Calculated properties

1. Rb₄Pb₃Sn in P4̄3n: r2SCAN+rVV10 magnetic moment 0.00 μB/formula unit
2. Pd₃B₂ in P2₁/c: r2SCAN meta-GGA magnetic moment 0.00 μB/formula unit
3. LuOs2Si2 in I4/mmm: DFT (PBE) magnetic moment 0.00 μB/formula unit
4. Ta₃Te in Cmcm: r2SCAN meta-GGA magnetic moment 0.00 μB/formula unit
5. CrPd3 in I4/mmm: LAK (remark: other calculations of this phase find no net moment) magnetic moment 3.45 μB/formula unit
6. ScGeTe4 in P-1: r2SCAN+D4 magnetic moment 0.00 μB/formula unit
7. Mg11BeSi12As24 in P1: r2SCANh magnetic moment 0.00 μB/formula unit
8. K₂PbSnI₂Cl₄ in P2₁/c: r2SCAN+rVV10 magnetic moment 0.00 μB/formula unit
9. CdSeO₃ in P2₁3: r2SCAN meta-GGA magnetic moment 0.00 μB/formula unit
10. HgMnTe₂ in P4̄m2: DFT (PBEsol) magnetic moment 0.00 μB/formula unit
11. V₂Cr₈Fe in C2/m: r2SCAN meta-GGA magnetic moment 0.00 μB/formula unit
12. C15 HfZn2 in Fd-3m: PBE+D3 magnetic moment 0.8 μB/formula unit